| Crystal | Symmetry | System | Method | Remark | Result |
|---|---|---|---|---|---|
| low quartz (SiO<sub>2</sub>) | - | Zr<sub>Si</sub>-H<sub>i</sub> associate | r²SCAN | - | binding energy (positive if they attract) (Zr_Si(0) + H_i(+1) → Zr_Si–H_i(+1)) 0.37 eV; binding energy (positive if they attract) (Zr_Si(0) + H_i(-1) → Zr_Si–H_i(-1)) 0.78 eV |
| monoclinic ZrO<sub>2</sub> | P2<sub>1</sub>/c | Si<sub>Zr</sub>-H<sub>i</sub> associate | HSE | a level of Si_Zr–H_i may be missing | binding energy (positive if they attract) (Fermi level at the host's own trapped hole's level) 0.17 eV; binding energy (positive if they attract) (Fermi level at mid-gap) 0.76 eV; binding energy (positive if they attract) (between neutral defects) 1.07 eV |